Computed values

r2SCAN+SOC predicts that hole carriers in BaNiO3-type BaTiSe₃ (remark: The undoped crystal's own electrons and holes change the coefficient by 10 μV/K or more up to 10²¹ per cm³ at 300 K, up to 10²¹ at 600 K and up to 10²¹ at 900 K, and the second set's often at heavier doping and lower temperature too. Those values, of which some even have their sign reversed, hang on the overlap, and on giving electrons and holes the same relaxation time. r2SCAN can close a real gap. HSE06 gives these bands no gap) has a highest power factor over relaxation time (300 K) of 7.5 ×10¹⁰ W/(m K² s), a highest power factor over relaxation time (600 K) of 20 ×10¹⁰ W/(m K² s) and a highest power factor over relaxation time (900 K) of 28 ×10¹⁰ W/(m K² s). r2SCAN+rVV10 gives Cs₂PaU₂S₆ [No. 12] a theoretical band gap with spin-orbit coupling of 0.06 eV. r2SCAN+rVV10 predicts that TaNi₂Se₂S [No. 11] has an exfoliation energy of 22.93 meV/Å². r2SCAN+D3(BJ) predicts that VHfS3Se [P3m1] has a density of states within about 0.2 eV of the Fermi level of 0.250 states/eV per atom, a spin polarisation near the Fermi level of 86.50 %, an elastic constant C11 of -1.76 GPa, an elastic constant C12 of 163.1 GPa, an elastic constant C13 of 8.18 GPa and an elastic constant C33 of 40.69 GPa.